Calculated properties

Task: estimate the r²SCAN result for trigonal CsCdP$_7$ (cesium cadmium phosphide) in P321, No. 150.
Answer: density 2.84 g/cm³, energy above competing phases 39 meV/atom and cohesive energy 3.08 eV/atom

Q: What does r²SCAN give for hexagonal intermetallic GdPtGa in P$\bar{6}$2m, No. 189?
A: The density is 11.71 g/cm³, the energy above competing phases is 24 meV/atom, the cohesive energy is 5.30 eV/atom and the states at Fermi level is 0.53 per eV per atom.

Q: What does r²SCAN give for hexagonal Th$_2$Be$_2$I (thorium beryllium iodide) in P6$_3$/mmc, No. 194?
A: The density is 8.47 g/cm³, the energy above competing phases is 36 meV/atom, the cohesive energy is 4.56 eV/atom and the states at Fermi level is 0.30 per eV per atom.

Q: What does GGA-PBE give for tetragonal CaCu$_2$GeSe$_4$ in I$\bar{4}$2m, No. 121?
A: The density is 4.65 g/cm³ and the cohesive energy is 3.52 eV/atom.

Task: estimate the r²SCAN+U+rVV10 result for TlNiCl3 in Pnma.
Answer: density 5.36 g/cm³ and energy above competing phases -8 meV/atom

Q: What does r²SCAN give for tetragonal PtSnO$_4$ (platinum tin oxide) in I4$_1$md, No. 109?
A: The density is 9.10 g/cm³, the energy above competing phases is 18 meV/atom and the cohesive energy is 4.61 eV/atom.

Task: estimate the r²SCAN result for tetragonal La$_2$Ni$_2$InH$_5$ (lanthanum nickel indium hydride) in P4/mbm, No. 127.
Answer: density 6.48 g/cm³, energy above competing phases 130 meV/atom, cohesive energy 3.55 eV/atom and states at Fermi level 0.53 per eV per atom

Q: What does r²SCAN+rVV10 give for NaBaSb in P-62m?
A: The density is 4.47 g/cm³, the energy above competing phases is -81 meV/atom and the cohesive energy is 3.12 eV/atom.

Q: What does r²SCAN+rVV10 give for rhombohedral BaMo$_2$As$_2$ (barium molybdenum arsenide) in R$\bar{3}$, No. 148?
A: The density is 6.02 g/cm³, the cohesive energy is 4.73 eV/atom and the states at Fermi level is 0.629 per eV per atom.

Q: What does r²SCAN give for CoSn-type PtTl?
A: The density is 15.17 g/cm³, the energy above competing phases is 23 meV/atom, the cohesive energy is 4.05 eV/atom and the states at Fermi level is 0.27 per eV per atom.

Task: estimate the r²SCAN result for cubic Laves phase UOs$_2$.
Answer: density 19.30 g/cm³, cohesive energy 7.37 eV/atom and states at Fermi level 1.27 per eV per atom
As measured, it has a density of 19.42 g/cm³ (MgCu2 type (C15), 297 K, X-ray powder diffraction).

Q: What does r²SCAN give for ScZrP2 in P4/mmm?
A: The density is 4.43 g/cm³, the energy above competing phases is 7 meV/atom, the cohesive energy is 5.75 eV/atom and the states at Fermi level is 0.33 per eV per atom.

Q: What does r²SCAN+rVV10 give for BaAg2Se2 in P63/mmc?
A: The density is 6.48 g/cm³, the energy above competing phases is 43 meV/atom and the cohesive energy is 3.80 eV/atom.

Task: estimate the GGA-PBEsol result for tetragonal CdSc$_2$Se$_4$ (cadmium scandium selenide) in I$\bar{4}$, No. 82.
Answer: density 4.293 g/cm³, mean distance to the nearest neighbour 2.571 Å, lattice constant a 5.848 Å, lattice constant c 11.72 Å and mean distance from the Sc site to its 4 nearest neighbours 2.558 Å

Task: estimate the r²SCAN+rVV10 result for Ni(NH3)2I2 in C2/m.
Answer: density 3.88 g/cm³ and cohesive energy 3.30 eV/atom

Task: estimate the r²SCAN result for tetragonal BaMn$_2$GeAs in I4mm, No. 107.
Answer: density 5.75 g/cm³, energy above competing phases 36 meV/atom, cohesive energy 3.75 eV/atom and states at Fermi level 0.18 per eV per atom

Q: What does r²SCAN give for tetragonal intermetallic SrRh$_2$Bi$_2$ in I4/mmm, No. 139?
A: The density is 9.40 g/cm³, the energy above competing phases is 60 meV/atom, the cohesive energy is 3.87 eV/atom and the states at Fermi level is 0.63 per eV per atom.

Q: What does optB86b-vdW give for triclinic AgPb$_2$Au$_3$S$_4$ (silver lead gold sulfide) in P$\bar{1}$, No. 2?
A: The density is 8.57 g/cm³ and the energy above competing phases is 38 meV/atom.

Task: estimate the r²SCAN result for 2H-CuAlO2 in P63/mmc.
Answer: density 5.14 g/cm³, energy above competing phases -29 meV/atom and cohesive energy 5.58 eV/atom
Experiment gives CuAlO2 (rhombohedral, R-3m) a density of 5.104 g/cm³ (X-ray).

Task: estimate the r²SCAN+rVV10 result for cubic intermetallic HfZr$_3$ in Pm$\bar{3}$m, No. 221.
Answer: density 8.21 g/cm³, cohesive energy 6.08 eV/atom and states at Fermi level 1.391 per eV per atom

Q: What does r²SCAN give for Li2IrN in P4/mmm?
A: The density is 5.64 g/cm³, the cohesive energy is 4.09 eV/atom and the states at Fermi level is 0.171 per eV per atom.

Task: estimate the r²SCAN result for tetragonal USi$_2$B$_2$ in P4/mmm, No. 123.
Answer: density 8.33 g/cm³, energy above competing phases 92 meV/atom, cohesive energy 5.75 eV/atom and states at Fermi level 0.46 per eV per atom

Task: estimate the optB86b-vdW result for orthorhombic lutetium oxychloride in Pmmn, No. 59.
Answer: density 6.02 g/cm³ and energy above competing phases 66 meV/atom

Task: estimate the r²SCAN result for cubic NaPdP (sodium palladium phosphide) in P2$_1$3, No. 198.
Answer: density 4.37 g/cm³, cohesive energy 3.38 eV/atom and states at Fermi level 0.21 per eV per atom

Task: estimate the r²SCAN+rVV10 result for HgZnGeS4 in I-4.
Answer: density 5.06 g/cm³, energy above competing phases 6 meV/atom and cohesive energy 3.20 eV/atom

Task: estimate the r²SCAN result for BaFe2O4 in Cmc21.
Answer: density 4.83 g/cm³, energy above competing phases -56 meV/atom and cohesive energy 5.42 eV/atom
Experiment gives it a density of 4.806 g/cm³ (orthorhombic, X-ray density, XRD Rietveld refinement).

Task: estimate the r²SCAN+rVV10 result for NaCl-type tin antimonide.
Answer: density 7.02 g/cm³, cohesive energy 3.14 eV/atom and states at Fermi level 0.37 per eV per atom
In the lab, it shows a density of 6.94 g/cm³ (B1).

Task: estimate the r²SCAN result for tetragonal Ti$_2$ReO$_6$ (titanium rhenium oxide) in P4$_2$/mnm, No. 136.
Answer: density 6.59 g/cm³, energy above competing phases 104 meV/atom, cohesive energy 6.43 eV/atom and states at Fermi level 0.15 per eV per atom

Task: estimate the r²SCAN+rVV10 result for CdSb7As in P3m1.
Answer: density 6.74 g/cm³, energy above competing phases 69 meV/atom, cohesive energy 2.63 eV/atom and states at Fermi level 0.23 per eV per atom

Q: What does r²SCAN+rVV10 give for monoclinic YAl$_2$SbS$_6$ in Pm, No. 6?
A: The density is 3.10 g/cm³, the energy above competing phases is 80 meV/atom and the cohesive energy is 4.56 eV/atom.

Q: What does r²SCAN give for V4WGaC4 in P-6m2?
A: The density is 8.05 g/cm³, the energy above competing phases is 6 meV/atom, the cohesive energy is 6.51 eV/atom and the states at Fermi level is 0.33 per eV per atom.

Task: estimate the r²SCAN+rVV10 result for rhombohedral TlCaI$_3$ (thallium calcium iodide) in R$\bar{3}$, No. 148.
Answer: density 4.76 g/cm³, energy above competing phases 46 meV/atom and cohesive energy 3.15 eV/atom